PET-OMat-S (machine-learned potential) predicts that Rh3Au5 (I-4m2) has a volume of the conventional unit cell (Z = 2) of 263.2 Å³.

PET-OMat-S (machine-learned potential) predicts that Fe14CoGa (Cmmm) has a volume of the conventional unit cell (Z = 2) of 372.0 Å³.

PBE0 gives TbScO3 (Pnma) a volume of the conventional unit cell of 245.8 Å³, a number of formula units Z of 4 and a volume per atom of 12.29 Å³.

r2SCAN+rVV10 gives K4LaAc3Se8 (R-3m) a volume of the conventional unit cell (hexagonal axes) of 1605 Å³, a number of atoms in the cell of 48 and a volume per atom of 33.44 Å³.

PBE predicts that ordered Ag3OCl0.5Br0.5 (P4/mmm) has a volume of the conventional unit cell of 188.4 Å³, a number of atoms in the cell of 10 and a volume per atom of 18.84 Å³.

PBE predicts that PdF2 (I41/amd) has a volume of the conventional unit cell (12 atoms) of 188.0 Å³.

rigid-ion Morse (force field) predicts that Mg2ZrTiO6 (P4/mmm) has a volume of the conventional unit cell of 125.5 Å³ and a number of formula units Z of 1.

r2SCAN+rVV10 gives YBiTe3 (P2_1/m) a volume of the conventional unit cell (Z = 2) of 351.7 Å³.

r2SCAN+SOC predicts that TaNb2 (P4/mmm) has a volume of the conventional unit cell (6 atoms) of 108.2 Å³.

r2SCAN+U+rVV10 predicts that TlHgMn2Cl8 (P-1) has a volume of the conventional unit cell (Z = 1) of 303.1 Å³.

r2SCAN+rVV10 gives Gd2SnS4 (I-42d) a volume of the conventional unit cell of 607.3 Å³, a number of atoms in the cell of 28 and a volume per atom of 21.69 Å³.

PBEsol predicts that ordered Sc2Se2Te0.5S0.5 (C2/m) has a volume of the conventional unit cell of 480.4 Å³, a number of atoms in the cell of 20 and a volume per atom of 24.02 Å³.

PBE predicts that WAl2 (Cmcm) has a volume of the conventional unit cell of 183.4 Å³ and a number of formula units Z of 4.

r2SCAN predicts that Si2SnGe (P-4m2) has a volume of the conventional unit cell of 96.64 Å³, a number of formula units Z of 1 and a volume per atom of 24.16 Å³.

r2SCAN+rVV10 predicts that Co2NbTe6 (C2/m) has a volume of the conventional unit cell of 900.7 Å³ and a number of atoms in the cell of 36.

PBEsol predicts that NbW2 (C2/m) has a volume of the conventional unit cell of 194.4 Å³, a number of formula units Z of 4 and a volume per atom of 16.20 Å³.

MACE-MPA-0 (machine-learned potential) predicts that SnSe2 (I-42d) (remark: doubtful: it relaxed to a cell whose proportions differ from the given one's by over 8%) has a volume of the conventional unit cell of 387.7 Å³, a number of formula units Z of 4 and a volume per atom of 32.31 Å³.

r2SCAN+D3(BJ) predicts that Mg2AsPSe6 (R3) has a volume of the conventional unit cell (hexagonal axes) of 727.0 Å³, a number of atoms in the cell of 30 and a volume per atom of 24.23 Å³.

r2SCANh gives Sm2Ti2O5S2 (I4/mmm) a volume of the conventional unit cell (22 atoms) of 334.8 Å³ and a volume per atom of 15.22 Å³.

r2SCAN+rVV10 predicts that Rb2CrVCl6 (I4/mmm) has a volume of the conventional unit cell (Z = 2) of 490.2 Å³.

r2SCAN+U gives MnV2O6 (C2/m) a volume of the conventional unit cell (18 atoms) of 234.9 Å³.

optB88-vdW predicts that B2NSb (Cmm2) has a volume of the conventional unit cell of 133.3 Å³ and a number of atoms in the cell of 8.

r2SCAN gives ScNb2O6 (P2_1) a volume of the conventional unit cell (Z = 2) of 214.4 Å³.

SevenNet-0+D3(BJ) (machine-learned potential) predicts that Li2RhScO4 (P-3m1) has a volume of the conventional unit cell of 98.43 Å³ and a number of formula units Z of 1.